Computed values

Calculations on LaAu2GeSi (I4mm) with HSE06 hybrid DFT yield a unit cell volume (Z = 2) of 201.4 Å³. With r2SCAN meta-GGA, we obtain for BeMg<sub>3</sub>Te<sub>4</sub> (beryllium magnesium telluride) (Cm) a unit cell volume (Z = 2) of 492.2 Å³.